DFT results

V2GaC in P63/mmc by anisotropic Eliashberg theory in r²SCAN -> superconducting transition temperature from anisotropic Eliashberg theory in r2SCAN, including any correction for spin-orbit coupling 0.1 K
NdAg2Si2 in I4/mmm by anisotropic Eliashberg theory in r²SCAN -> superconducting transition temperature from anisotropic Eliashberg theory in r2SCAN, including any correction for spin-orbit coupling 0.0 K
Ca$_3$B$_7$C$_{13}$ in Pmm2, spin-orbit: if heavy by anisotropic Eliashberg theory in r²SCAN -> superconducting transition temperature from anisotropic Eliashberg theory in r2SCAN, including any correction for spin-orbit coupling 51.8 K